Calculated properties

Task: estimate the r2SCAN meta-GGA result for DyCo12B6 [R-3m].
Answer: main component Vzz of the EFG tensor at B 0.73 ×10²¹ V/m², ηQ(B) 0.67, absolute value of eQV_zz/h at the boron nucleus 0.714 MHz and highest B NQR frequency 0.383 MHz